DFT results

compound; symmetry; theory; result
K2TcOCl5; Pnma; r²SCAN+SOC; "valence spin splitting 0.00 meV; valence spin splitting coefficient α 0.00 eV Å; conduction spin splitting 0.00 meV; conduction spin splitting coefficient α 0.00 eV Å"
Cl3LiRbTl; P2_1/m; r²SCAN+SOC; "valence spin splitting 0.00 meV; valence spin splitting coefficient α 0.00 eV Å; conduction spin splitting 0.00 meV; conduction spin splitting coefficient α 0.00 eV Å"
BeNa4P2; R-3m; r²SCAN+SOC; "valence spin splitting 0.00 meV; valence spin splitting coefficient α 0.00 eV Å; conduction spin splitting 0.00 meV; conduction spin splitting coefficient α 0.00 eV Å"
C28H32B2N8O2S4U; P-1; r²SCAN+SOC; "valence spin splitting 0.00 meV; valence spin splitting coefficient α 0.00 eV Å; conduction spin splitting 0.00 meV; conduction spin splitting coefficient α 0.00 eV Å"
Cs2GeS3; C2/m; r²SCAN+SOC; "valence spin splitting 0.00 meV; valence spin splitting coefficient α 0.00 eV Å; conduction spin splitting 0.00 meV; conduction spin splitting coefficient α 0.00 eV Å"
Cl3O2Rb7; I4/mmm; r²SCAN+SOC; "valence spin splitting 0.00 meV; valence spin splitting coefficient α 0.00 eV Å; conduction spin splitting 0.00 meV; conduction spin splitting coefficient α 0.00 eV Å"
BaCaO8Se2; R-3; r²SCAN+SOC; "valence spin splitting 0.00 meV; valence spin splitting coefficient α 0.00 eV Å; conduction spin splitting 0.00 meV; conduction spin splitting coefficient α 0.00 eV Å"
LiBePO4; I-4; r²SCAN+SOC; "valence spin splitting 5 meV; conduction spin splitting 0.00 meV"
Br3GaNa; P2_1/m; r²SCAN+SOC; "valence spin splitting 0.00 meV; valence spin splitting coefficient α 0.00 eV Å; conduction spin splitting 0.00 meV; conduction spin splitting coefficient α 0.00 eV Å"
C8H7ClO2S; P2_1/c; r²SCAN+SOC; "valence spin splitting 0.00 meV; valence spin splitting coefficient α 0.00 eV Å; conduction spin splitting 0.00 meV; conduction spin splitting coefficient α 0.00 eV Å"
LiO4PRa; P31c; r²SCAN+SOC; "valence spin splitting 0.00 meV; conduction spin splitting 1 meV; conduction spin splitting coefficient α 0.07 eV Å"
α-sulphur; Fddd; r²SCAN+SOC; "valence spin splitting 0.00 meV; valence spin splitting coefficient α 0.00 eV Å; conduction spin splitting 0.00 meV; conduction spin splitting coefficient α 0.00 eV Å"
AgRbTe2Zn; Cmme; r²SCAN+SOC; "valence spin splitting 0.00 meV; valence spin splitting coefficient α 0.00 eV Å; conduction spin splitting 0.00 meV; conduction spin splitting coefficient α 0.00 eV Å"
Mo2S2Se4W; P3m1; r²SCAN+SOC; "valence spin splitting 0.00 meV; conduction spin splitting 18 meV"
Cu2InLaO4; P-3m1; r²SCAN+SOC; "valence spin splitting 0.00 meV; valence spin splitting coefficient α 0.00 eV Å; conduction spin splitting 0.00 meV; conduction spin splitting coefficient α 0.00 eV Å"
C18H10N2O; P-1; r²SCAN+SOC; "valence spin splitting 0.00 meV; valence spin splitting coefficient α 0.00 eV Å; conduction spin splitting 0.00 meV; conduction spin splitting coefficient α 0.00 eV Å"
N2PaRb; R-3m; r²SCAN+SOC; "valence spin splitting 0.00 meV; valence spin splitting coefficient α 0.00 eV Å; conduction spin splitting 0.00 meV; conduction spin splitting coefficient α 0.00 eV Å"
Ca4NiO6; R-3c; r²SCAN+SOC; "valence spin splitting 0.00 meV; valence spin splitting coefficient α 0.00 eV Å; conduction spin splitting 0.00 meV; conduction spin splitting coefficient α 0.00 eV Å"
C16H17NO3S; P-1; r²SCAN+SOC; "valence spin splitting 0.00 meV; valence spin splitting coefficient α 0.00 eV Å; conduction spin splitting 0.00 meV; conduction spin splitting coefficient α 0.00 eV Å"
Cs4P2PdSe8; P2_1/c; r²SCAN+SOC; "valence spin splitting 0.00 meV; valence spin splitting coefficient α 0.00 eV Å; conduction spin splitting 0.00 meV; conduction spin splitting coefficient α 0.00 eV Å"
Rb2Se3TeY2; P3m1; r²SCAN+SOC; "valence spin splitting 0.00 meV; conduction spin splitting 0.00 meV"
AsBrCs6O5; F-43m; r²SCAN+SOC; "valence spin splitting 0.00 meV; conduction spin splitting 0.00 meV"
Li2MgS4Si; Pmn2_1; r²SCAN+SOC; "valence spin splitting 0.00 meV; conduction spin splitting 0.00 meV"
InO4Rb2Tl; P2/m; r²SCAN+SOC; "valence spin splitting 0.00 meV; valence spin splitting coefficient α 0.00 eV Å; conduction spin splitting 0.00 meV; conduction spin splitting coefficient α 0.00 eV Å"